r²SCAN predicts that Bi₂WO₆ (space group Aea2) has a volume of the unit cell of 502.3 Å³ and a number of formula units Z of 4.
r2SCAN+rVV10 predicts that Y₄C₇ (space group P2₁/c) has a volume of the unit cell of 316.1 Å³, a number of atoms in the cell of 22 and a volume per atom of 14.37 Å³.
r²SCAN predicts that UWO₆ (space group Fm3̄m) has a volume of the conventional unit cell (Z = 4) of 503.0 Å³ and a volume per atom of 15.72 Å³.
GGA-PBEsol predicts that In2GaAlN4 (space group Pm) has a cell volume of 105.1 Å³ and a number of formula units Z of 1.
LDA gives chalcopyrite AgAlTe₂ a volume of the conventional unit cell of 465.8 Å³ and a number of formula units Z of 4.
r²SCAN gives LaPb₂ (space group I4₁/amd) a volume of the conventional unit cell (24 atoms) of 747.6 Å³.
PBE+D3(BJ) gives TiSSe (space group P3m1) a unit-cell volume (Z = 1) of 57.95 Å³.
MEAM (force field) gives 8H-SiC a conventional cell volume (16 atoms) of 165.7 Å³.
MACE-MPA-0 (machine-learned potential) gives SrCaTiSnO₆ (space group Pmmm) a cell volume V (10 atoms) of 127.9 Å³.
r²SCAN gives pyrochlore Yb₂Ge₂O₇ a unit cell volume of 949.5 Å³ and a number of formula units Z of 8.
r²SCAN predicts that CsK₃Cl₄ (space group Cmmm) has a unit cell volume of 546.8 Å³, a number of formula units Z of 2 and a volume per atom of 34.18 Å³.
HSE12s predicts that NiWSb₂ (space group P6₃/mmc) has a unit cell volume (8 atoms) of 146.0 Å³.
r²SCAN predicts that 1T-CrTe₂ has a conventional cell volume of 80.55 Å³ and a number of formula units Z of 1.
HSE gives Co2B3 (space group P63/mmc) a unit cell volume (Z = 2) of 77.56 Å³.
LDA gives BaWS₄ (space group I4₁/amd) a unit cell volume (Z = 4) of 718.6 Å³.
r²SCAN gives AlTiO3 (space group R32) a volume of the unit cell (hexagonal axes) of 285.0 Å³ and a number of formula units Z of 6.